Computed values

Formula, Space group, Theory, Result
YTiP2, R-3m, LDA, "unit cell volume (hexagonal axes, Z = 3) 212.0 Å³"
Hg2PtCu3, P-3m1, HSEsol+SOC, volume of the unit cell (6 atoms) 87.82 Å³
TaWMo4, Cmmm, rev-vdW-DF2, cell volume 191.8 Å³; number of formula units Z 2
zinc-blende CdSe, F-43m, LDA, volume of the unit cell (Z = 4) 220.3 Å³
SiO2, C2, LDA, unit cell volume (24 atoms) 396.5 Å³; volume per atom 16.52 Å³
LuSn2NbO6, R3m, r2SCAN, "unit cell volume (hexagonal axes, 30 atoms) 441.6 Å³; volume per atom 14.72 Å³"
A7 Sb, -, PET-OMat-S (machine-learned potential), "volume of the conventional unit cell (hexagonal axes, 6 atoms) 192.2 Å³; volume per atom 32.04 Å³"
Ga8Se7S, Pm, r2SCAN+D3(BJ), unit cell volume (16 atoms) 385.5 Å³
MgSn2ZnO4, P4mm, r2SCAN+rVV10, unit-cell volume (8 atoms) 115.3 Å³
La2ZnZrO6, R-3, LDA, unit cell volume (hexagonal axes) 384.5 Å³; number of atoms in the cell 30
V2PdGa, P4/mmm, MACE-MPA-0 (machine-learned potential), cell volume 55.52 Å³; number of formula units Z 1
HP-Bi2O3, P31c, r2SCAN, unit cell volume 321.0 Å³; number of formula units Z 4